Formula  Space group  Case  Functional  Result
tetragonal CaW2Al4  I4/mmm  -  r²SCAN  density 7.11 g/cm3; decomposition energy ΔEd (compound minus competing phases) 46 meV atom⁻¹; atomisation energy per atom 4.83 eV per atom; DOS at EF 0.51 per eV per atom
orthorhombic AgInHfS4  Imma  p-type conduction  HSE06 with spin–orbit coupling  Seebeck coefficient at 900 K and a carrier concentration of 1e+18 cm⁻³ 766 μV K⁻¹; Seebeck coefficient at 900 K and a carrier concentration of 1e+19 cm⁻³ 568 μV K⁻¹; Seebeck coefficient at 900 K and a carrier concentration of 1e+20 cm⁻³ 372 μV K⁻¹; Seebeck coefficient at 900 K and a carrier concentration of 1e+21 cm⁻³ 183 μV K⁻¹
tetragonal GaAl2PAs2  I-4m2  -  PET-MAD-S 1.6 (machine-learned potential)  softest optical mode frequency at q = 0 (negative if unstable) 87.92 cm⁻¹; average lattice thermal conductivity at 300 K 35.53 W/m-K; κ_lat ⊥ c at 300 K 39.93 W/m-K; average κL at 300 K (isotopically pure) 36.04 W/m-K
NbVO5  Pnma  -  r²SCAN  E_above_hull 0.0 meV atom⁻¹; atomisation energy per atom 6.33 eV per atom; density 3.22 g/cm3